First-principles data

PBEsol predicts that Y3Ni13B2 (P6/mmm) (remark: other calculations of this phase find no net moment) has a magnetic moment per formula unit of 0.92 μB.

r²SCAN gives Pr5Os2Ag (I4/mcm) (remark: 4f moments left out) a magnetic moment per formula unit of 0.00 μB.